DFT results

rhombohedral TaScC$_{2}$ [R$\bar{3}$m] was studied in SevenNet-0 (machine-learned potential), where its cell volume V (hexagonal axes) equals 144.7 Å³ and its number of atoms in the cell equals 12.
Within HSE, tetragonal Al$_{2}$AuPt$_{2}$Ru [P$\bar{4}$m2] is found to have a unit-cell volume of 104.6 Å³ and a number of formula units Z of 1.
Within mBEEF, orthorhombic ordered Sr$_{0.5}$Ba$_{0.5}$Al [Amm2] is found to have a unit cell volume (8 atoms) of 292.3 Å³ and a volume per atom of 36.54 Å³.
Within PBE+U, spinel Al$_{2}$CdO$_{4}$ is found to have a cell volume V of 608.1 Å³ and a number of formula units Z of 8.
Within GGA-PBEsol, monoclinic Zn$_{3}$Mg$_{3}$S$_{2}$Te$_{2}$Se$_{2}$ [Cm] is found to have a cell volume V (24 atoms) of 598.7 Å³ and a volume per atom of 24.95 Å³.
Within HSEsol, Sr2MnMgO2Se2 [Cm] is found to have a unit cell volume (16 atoms) of 336.1 Å³.
Within HSE, ideal beta-cristobalite BeF$_{2}$ is found to have a cell volume V of 361.9 Å³ and a number of atoms in the cell of 24.
Within PET-OMat-S (machine-learned potential), rhombohedral CoNiRu$_{2}$ [R$\bar{3}$m] is found to have a unit cell volume (hexagonal axes) of 149.2 Å³ and a number of atoms in the cell of 12.
In2GaNAs2 [Imm2] was studied in LDA, where its volume of the conventional unit cell equals 253.8 Å³ and its number of formula units Z equals 2.
cubic InScCaMg [F$\bar{4}$3m] was studied in PET-OMAD-S (machine-learned potential), where its unit-cell volume (Z = 4) equals 392.7 Å³.
cubic ordered SrHf$_{0.5}$Zr$_{0.5}$O$_{3}$ [Fm$\bar{3}$m] was studied in GGA-PBE, where its unit cell volume (40 atoms) equals 574.5 Å³.
Within HSE, cubic Ru$_{3}$W [Pm$\bar{3}$m] is found to have a unit cell volume (4 atoms) of 55.39 Å³.
Within GGA-PBEsol, BaCaTi2O6 [P4mm, no. 99] is found to have a unit cell volume of 120.6 Å³ and a number of formula units Z of 1.
orthorhombic Ni$_{2}$CoWSi$_{5}$ [Imm2] was studied in SOGGA11, where its conventional cell volume (18 atoms) equals 254.7 Å³.
tetragonal Al$_{3}$PtIr$_{2}$ [P4/mmm] was studied in r²SCAN, where its volume of the conventional unit cell (6 atoms) equals 82.85 Å³.
SrAuS2 [C2/m] was studied in MACE-MPA-0 (machine-learned potential), where its unit cell volume equals 407.5 Å³ and its number of atoms in the cell equals 16.
triclinic AlS$_{2}$ [P$\bar{1}$] was studied in r2SCAN+D3(BJ), where its cell volume equals 133.2 Å³ and its number of formula units Z equals 2.
Within r2SCAN+rVV10, trigonal FeCl$_{2}$ [P31m] is found to have a unit cell volume (9 atoms) of 183.7 Å³ and a volume per atom of 20.41 Å³.
orthorhombic VNbCr$_{2}$O$_{8}$ [Pmmm] was studied in PET-OMat-S (machine-learned potential), where its unit-cell volume equals 130.4 Å³ and its number of formula units Z equals 1.
Within r2SCAN+D3(BJ), monoclinic TiTa$_{2}$HfSe$_{8}$ [Cm] is found to have a cell volume V of 545.1 Å³ and a number of formula units Z of 2.
Within GGA-PBEsol, tetragonal SrBaTe$_{4}$ [I422] is found to have a volume of the conventional unit cell of 424.9 Å³ and a number of formula units Z of 2.
tetragonal PtLaBN [P4/nmm] was studied in r²SCAN, where its unit-cell volume equals 115.8 Å³ and its number of atoms in the cell equals 8.
tetragonal Sn$_{2}$Ag$_{2}$Sr [I4/mmm] was studied in LDA, where its cell volume V equals 238.7 Å³, its number of formula units Z equals 2 and its volume per atom equals 23.87 Å³.
Within MACE-MPA-0 (machine-learned potential), cubic In$_{6}$Ti [Fm$\bar{3}$m] is found to have a unit-cell volume of 684.6 Å³, a number of atoms in the cell of 28 and a volume per atom of 24.45 Å³.